DFT results

As4 Si1 Sn1 Zn2 (space group I-4, No. 82) by DFT-r2SCAN → lattice thermal conductivity along a at 300 K by the Boltzmann equation in r2SCAN 15.11 W/(m K), lattice thermal conductivity along b at 300 K by the Boltzmann equation in r2SCAN 15.11 W/(m K), lattice thermal conductivity along c at 300 K by the Boltzmann equation in r2SCAN 14.60 W/(m K), free path beyond which half of the heat is carried at 300 K by the Boltzmann equation in r2SCAN 213.1 nm, mean lattice thermal conductivity with one isotope of each element at 300 K by the Boltzmann equation in r2SCAN 15.43 W/(m K), share of the heat-carrying phonons' scattering that is by four-phonon collisions in r2SCAN at 300 K 9 %
ZnGeAsP (space group I212121) by DFT-r2SCAN → lattice thermal conductivity along a at 300 K by the Boltzmann equation in r2SCAN 22.05 W/(m K), lattice thermal conductivity along b at 300 K by the Boltzmann equation in r2SCAN 23.13 W/(m K), lattice thermal conductivity along c at 300 K by the Boltzmann equation in r2SCAN 22.08 W/(m K), free path beyond which half of the heat is carried at 300 K by the Boltzmann equation in r2SCAN 289.9 nm, mean lattice thermal conductivity with one isotope of each element at 300 K by the Boltzmann equation in r2SCAN 23.34 W/(m K), share of the heat-carrying phonons' scattering that is by four-phonon collisions at 300 K by the Boltzmann equation in r2SCAN 7.8 %